formula; space group; system; method; result
Ca3AsN; Pnma, no. 62; electrons; r²SCAN + spin-orbit coupling; "Seebeck coefficient α for a doping density of 1e+18/cm³ at 900 K -605 μV K⁻¹; Seebeck coefficient α for a doping density of 1e+19/cm³ at 900 K -409 μV K⁻¹; Seebeck coefficient α for a doping density of 1e+20/cm³ at 900 K -221 μV K⁻¹; Seebeck coefficient α for a doping density of 1e+21/cm³ at 900 K -77 μV K⁻¹"
Fe4NiAu2; I4/mmm; (001) surface, slab: large; r2SCAN; energy of fluorine adsorption with the regularized-restored SCAN (r²SCAN) functional 0.56 eV
ordered Ba0.125Sr0.875AcGaTiO6; F-43m, no. 216; -; PBE0; cell volume per atom 12 Å³ per atom
Ca8PdSn2; C2/m, no. 12; -; r2SCAN; "electric field gradient Vzz at Pd 1.70 ×10²¹ V/m²; quadrupole asymmetry parameter for palladium 0.31; unsigned quadrupole coupling constant (QCC) of Pd 27.1 MHz; highest zero-field quadrupole resonance frequency of the Pd nuclei 7.99 MHz; electric field gradient Vzz at Sn 5.21 ×10²¹ V/m²; quadrupole asymmetry parameter for tin 0.89"
rubidium hexafluoroarsenate; R-3, no. 148; -; r2SCAN; "convex hull distance ΔE_hull 0.0 meV per atom; E_coh per atom 3.77 eV/atom; D_calc 3.79 g cm⁻³"
Ca2AuAs; Fm-3m, no. 225; -; r2SCAN; compression modulus 56 GPa
WCoCu; Imm2, no. 44; -; PET-OMat-S (machine-learned potential); lowest optical-branch frequency at the BZ center (negative for an imaginary mode) 131.2 cm-1
Rb2FeNpO6; Fm-3m, no. 225; -; r²SCAN+U; cell volume per atom 14 Å³ per atom
Ti3VGa2N2(10-12) surface; P3m1, no. 156; -; r2SCAN; surface energy σ 2.0 J/m2
LuScTa2O8; I-4m2; -; PBEsol; "lowest optical-branch frequency at the BZ center (negative for an imaginary mode) -30.77 cm-1; average high-frequency dielectric constant 4.317; orientationally averaged refractive index in the long-wavelength limit 2.078; birefringence n∥ − n⊥ relative to the optic axis 0.110"
Mg3Au2In3; P-62m, no. 189; -; r2SCAN; "plasma frequency 6.95 eV; Fermi velocity vF (rms) 10.9 ×10⁵ m/s; resistivity–mean free path product (ρλ) 11.6 ×10⁻¹⁶ Ω m²; minimum plasma frequency 6.73 eV; maximum plasma energy ħω_p 7.37 eV; best-axis ρλ 10.4 ×10⁻¹⁶ Ω m²"
Pd5InAs; P4/mmm, no. 123; -; r2SCAN; "ħΩ_p 3.3 eV; Fermi velocity vF (rms) 0.67 ×10⁶ m/s; N(EF) for both spins 0.15 per eV per atom; electron-phonon coupling parameter λep 0.11; λtr 0.12; λtr-weighted median phonon energy 13 meV"